Calculated properties

Formula; Symmetry; Theory; Result
Gd3Rh2Ag; P4/mmm, No. 123; r2SCAN meta-GGA; "electrons per atom (filled shells, Ag 4d) 9.7; band centre from the Fermi level (filled shells, Ag 4d) -5.29 eV"
KH3As4O12; P1, No. 1; r2SCAN meta-GGA; "electrons per atom (filled shells, K 3p) 6.0; band centre from the valence band top (filled shells, K 3p) -10.19 eV; electrons per atom (filled shells, H 1s) 0.3; band centre from the valence band top (filled shells, H 1s) -6.10 eV; electrons per atom (filled shells, As 4s) 0.6; band centre from the valence band top (filled shells, As 4s) -9.38 eV"
K3YNp2Te6; C2/m, No. 12; r2SCAN+rVV10; "electrons per atom (filled shells, Te 5s) 1.7; band centre from the valence band top (filled shells, Te 5s) -10.50 eV; electrons per atom (filled shells, Te 5p) 4.8; band centre from the valence band top (filled shells, Te 5p) -2.10 eV"
ordered SrSe0.5S0.5; R-3m, No. 166; r2SCAN+rVV10; "electrons per atom (filled shells, Se 4p) 5.5; band centre from the valence band top (filled shells, Se 4p) -1.06 eV; electrons per atom (filled shells, S 3p) 5.5; band centre from the valence band top (filled shells, S 3p) -1.37 eV"
LaAg3Sn2; C2/m; r2SCAN meta-GGA; "electrons per atom (filled shells, Sn 5s) 1.5; band centre from the Fermi level (filled shells, Sn 5s) -7.53 eV; electrons per atom (filled shells, Sn 5p) 3.1; band centre from the Fermi level (filled shells, Sn 5p) -2.55 eV"
BaYCuO3; Cmcm, No. 63; r2SCAN meta-GGA; "electrons per atom (filled shells, Ba 5p) 5.8; band centre from the valence band top (filled shells, Ba 5p) -11.73 eV; electrons per atom (filled shells, Y 4d) 1.3; band centre from the valence band top (filled shells, Y 4d) -3.00 eV; electrons per atom (filled shells, Cu 3d) 9.5; band centre from the valence band top (filled shells, Cu 3d) -1.45 eV"
CrRhPt4; Fddd, No. 70; r2SCAN meta-GGA; "electrons per atom (filled shells, Cr 3d) 4.8; band centre from the Fermi level (filled shells, Cr 3d) -2.19 eV; electrons per atom (filled shells, Rh 4d) 8.2; band centre from the Fermi level (filled shells, Rh 4d) -2.83 eV; electrons per atom (filled shells, Pt 5d) 8.9; band centre from the Fermi level (filled shells, Pt 5d) -3.67 eV"
Ni6SnSb; P4/mmm; r2SCAN meta-GGA; "electrons per atom (filled shells, Ni 3d) 8.9; band centre from the Fermi level (filled shells, Ni 3d) -2.03 eV; electrons per atom (filled shells, Sn 5s) 1.5; band centre from the Fermi level (filled shells, Sn 5s) -8.82 eV; electrons per atom (filled shells, Sn 5p) 3.0; band centre from the Fermi level (filled shells, Sn 5p) -4.77 eV"
CaMgF4; C2/c, No. 15; r2SCAN meta-GGA; "electrons per atom (filled shells, F 2p) 5.8; band centre from the valence band top (filled shells, F 2p) -1.35 eV"
Y4IrGe3; Pmm2; r2SCAN meta-GGA; "electrons per atom (filled shells, Y 4d) 2.1; band centre from the Fermi level (filled shells, Y 4d) -2.11 eV; electrons per atom (filled shells, Ir 5d) 8.1; band centre from the Fermi level (filled shells, Ir 5d) -2.50 eV; electrons per atom (filled shells, Ge 4s) 1.3; band centre from the Fermi level (filled shells, Ge 4s) -8.85 eV"
PdPt2In4; R-3m, No. 166; r2SCAN meta-GGA; "electrons per atom (filled shells, Pd 4d) 9.3; band centre from the Fermi level (filled shells, Pd 4d) -2.87 eV; electrons per atom (filled shells, Pt 5d) 9.1; band centre from the Fermi level (filled shells, Pt 5d) -3.30 eV; electrons per atom (filled shells, In 5s) 1.2; band centre from the Fermi level (filled shells, In 5s) -5.52 eV"
Li2ZnGe; P6_3/mmc, No. 194; r2SCAN meta-GGA; "electrons per atom (filled shells, Zn 3d) 10; band centre from the Fermi level (filled shells, Zn 3d) -7.75 eV; electrons per atom (filled shells, Ge 4s) 1.6; band centre from the Fermi level (filled shells, Ge 4s) -8.89 eV; electrons per atom (filled shells, Ge 4p) 4.3; band centre from the Fermi level (filled shells, Ge 4p) -2.56 eV"